Simulation summary

When Ba₂Sc₂Ag₂S₄TeSe [Amm2, #38] is calculated with SevenNet-0 (machine-learned potential), the cell volume per atom is 25.1 Å³/atom. We ran PBEsol on ZrPd₂Cu [I4/mmm, #139] (-1.5% biaxial strain parallel to (110)) and found that its cell volume per atom is 14.9 Å³/atom. When Sc3IrRhSn [I4/mmm] is calculated with r²SCAN, the cell volume per atom is 18.8 Å³/atom. We ran HISS on VPd7 [Fm-3m] and found that its cell volume per atom is 15.2 Å³/atom.